Simulation summary

Co6MoV (P4/mmm) was studied in r2SCAN meta-GGA, where its energy above the convex hull equals 125 meV per atom, its E_coh per atom equals 4.75 eV atom⁻¹, its DOS at EF equals 0.39 per eV per atom, its bare electronic specific heat coefficient γ equals 7.44 mJ/(mol K²) and its theoretical density equals 9.42 g/cm3.
Within PBEsol+DMFT, NiP (Cmcm) is found to have an electronic heat capacity coefficient of 2.066 mJ/(mol K²).
Within r2SCAN meta-GGA, Pd4MgP2 (Cmmm) is found to have an energy above the convex hull of 35 meV per atom, an E_coh per atom of 4.14 eV atom⁻¹, a DOS at EF of 0.33 per eV per atom, a bare electronic specific heat coefficient γ of 5.39 mJ/(mol K²) and a theoretical density of 7.85 g/cm3.
Within r2SCAN, harmonic, TaZrPbTlO6 (Aem2) (element: Zr) is found to have an edge wavenumber ratio ν_high/ν_low for the first gap in the r2SCAN lattice vibration spectrum (1 in the absence of a gap) of 1.03, a ZPVE (r²SCAN) of 51.6 meV per atom, a phonon entropy at 298 K calculated with r2SCAN of 278 J/(mol K), a zirconium phonon band centre ωav (r2SCAN) of 213 1/cm, a Zr-sublattice mean force constant at the r2SCAN level of 294 N/m and a 1D u_rms(Zr) at 0 K (r2SCAN) of 0.0331 Å.